Computed values

LiLuW$_{2}$O$_{8}$ (P2/c) by r2SCAN meta-GGA => mean on-site force constant Φ$_{ii}$ of Li 38 N/m, mean on-site force constant Φ$_{ii}$ of Lu 220 N/m, mean on-site force constant Φ$_{ii}$ of W 806 N/m, mean on-site force constant Φ$_{ii}$ of O 265 N/m
HfO$_{3}$ (Cmcm), +1% biaxial strain in the (010) plane, other dimensions held by optB88-vdW => conduction-band effective mass 1.06 m_e
MoAl4 (Cm), neutral Mo vacancy, Mo-rich by r2SCAN meta-GGA => formation energy 2.56 eV
La$_{3}$PdAl$_{3}$Ge$_{2}$ (P$\bar{6}$2m) by r2SCAN meta-GGA => g(E$_{F}$) 0.46 per eV per atom